According to HSE06, Li2Hg3O3 (Cm) has a theoretical lowest direct bandgap of 3.07 eV. At the r²SCAN level, Mo2Fe2Tl2O13 (P312) shows a magnetic moment per atom of 0.00 μB/atom. At the PET-OMAD-S (machine-learned potential) level, ZrSiTe (P4/nmm) (remark: without LO-TO splitting) shows a highest optical phonon frequency at Γ of 321 cm-1. At the r²SCAN level, FeMg3H6 (Cmcm) shows an atomic volume of 8.5 A^3/atom. According to PET-OMAD-S (machine-learned potential), HgTe (F-43m) has an incompressibility of 38 GPa. Experiment gives it a bulk modulus of 43 GPa (zincblende). According to HSE06, rock-salt SrO (Fm-3m) has a theoretical energy band gap of 4.76 eV. When it is measured, the band gap is 6.0 eV. According to PBE, WHfC2 (P63/mmc) has a magnetic moment per atom of 0.00 μB/atom. According to a test of r²SCAN's magnetic order (no splitting calculated), orthorhombic perovskite CrCaO3 has an average altermagnetic spin splitting (HSE06) of 0.000 eV. At the r²SCAN, with polar phonons by Feynman's polaron level, NaZnF3 (R3c) shows a Fröhlich polaron mass for electrons of 1.190 m_0. At the r²SCAN level, LaSbBr6 (P3) shows a theoretical lowest direct bandgap of 3.48 eV. According to r²SCAN, PrH2F (I4/mmm) has a density of 6.18 g/cm^3 and a decomposition energy ΔEd (compound minus competing phases) of 182 meV per atom. At the PET-OMAD-S (machine-learned potential) level, AlGa3P4 (P-4m2) shows an isotropic shear modulus μ (Hill approximation) of 44.02 GPa, a Hill-averaged Young's modulus of 111.5 GPa, a C11 of 147.1 GPa, a C12 of 31.33 GPa, a C13 of 59.51 GPa and a C33 of 119.4 GPa. According to r²SCAN, Os2ThB2 (Fddd) has a shear modulus μ of 61 GPa and a Young modulus of 168 GPa. At the PBE level, ScCePSe (R3m) shows an atomic volume of 22.5 A^3/atom. According to r²SCAN, NaPCO (R3m) has a density of 1.683 g/cm^3. According to r²SCAN, Hg2YNaS4 (C2/m) has an incompressibility of 28 GPa.